According to r2SCAN, Hf$_{2}$IrGa$_{8}$ [P4/mmm, no. 123] has a unit cell volume of 185.6 Å³ and a number of atoms in the cell of 11.
At the PET-OMat-S (machine-learned potential) level, HfMnSi$_{2}$ [Pmn2$_{1}$, no. 31] shows a unit cell volume of 114.9 Å³ and a number of atoms in the cell of 8.
At the rev-vdW-DF2 level, MoSeTe [R3m, no. 160] shows a unit cell volume (hexagonal axes) of 211.1 Å³ and a number of atoms in the cell of 9.
At the r2SCAN+U level, Ag$_{3}$Ni$_{3}$PtO$_{8}$ [C2/m, no. 12] shows a unit cell volume of 376.8 Å³ and a number of atoms in the cell of 30.
According to PET-OMAD-S (machine-learned potential), Ru$_{2}$N [R-3m, no. 166] has a unit cell volume (hexagonal axes, Z = 3) of 97.19 Å³.
At the r2SCAN level, In$_{2}$TeSe [R3m, no. 160] shows a unit cell volume (hexagonal axes) of 340.7 Å³, a number of atoms in the cell of 12 and a volume per atom of 28.39 Å³.
At the PET-OMat-S (machine-learned potential) level, NiZn$_{2}$Cu$_{5}$ [Pmmm, no. 47] shows a unit cell volume of 97.45 Å³, a number of formula units Z of 1 and a volume per atom of 12.18 Å³.
At the WC level, rock-salt LiBr shows a unit cell volume of 161.5 Å³ and a number of atoms in the cell of 8.
According to PET-OMAD-S (machine-learned potential), TiCuAl [I4mm, no. 107] has a unit cell volume (6 atoms) of 84.52 Å³ and a volume per atom of 14.09 Å³.
According to r2SCAN, V(PO$_{4}$)(OH) [C2/c, no. 15] has a unit cell volume of 327.4 Å³ and a number of formula units Z of 4.
At the MACE-MPA-0 (machine-learned potential) level, PbHg$_{5}$SeTe$_{5}$ [P3m1, no. 156] shows a unit cell volume (12 atoms) of 454.9 Å³.
According to GFN1-xTB (tight binding), GaAlAs$_{2}$ [P1, no. 1] has a unit cell volume of 182.4 Å³ and a number of formula units Z of 2.